First-principles data

formula  space group  functional  result
Be2SiGeAs2P2  P1  SevenNet-0 (machine-learned potential)  conventional cell volume (16 atoms) 294.5 Å³
rocksalt HgS  -  LDA  unit cell volume 158.6 Å³; number of atoms in the cell 8
CaNiC2  Amm2  r²SCAN  volume of the conventional unit cell (8 atoms) 99.60 Å³; volume per atom 12.45 Å³
SnHfS4  Cmmm  GGA-PBEsol  conventional cell volume 269.9 Å³; number of formula units Z 2
Tb  P6_3/mmc  r²SCAN  volume of the conventional unit cell 194.0 Å³; number of atoms in the cell 6
rock-salt MgSe  Fm-3m  GGA-PBEsol  conventional cell volume 161.8 Å³; number of formula units Z 4; volume per atom 20.23 Å³
LaAuTe2  R-3m  r²SCAN  unit-cell volume (hexagonal axes, Z = 3) 371.1 Å³
Hf2S2SeTe  P3m1  r²SCAN+rVV10  unit-cell volume 150.2 Å³; number of formula units Z 1